Calculated properties

We ran r²SCAN on Mn<sub>4</sub>Co<sub>4</sub>SbAs<sub>3</sub> (No. 215) and found that its volume of the conventional unit cell is 177.6 Å³ and its number of formula units Z is 1.